First-principles data

Task: estimate the r2SCAN meta-GGA result for In6MoO12 (space group R-3).
Answer: mean phonon frequency (In) 164 cm-1, mean phonon frequency (Mo) 246 cm-1 and mean phonon frequency (O) 423 cm-1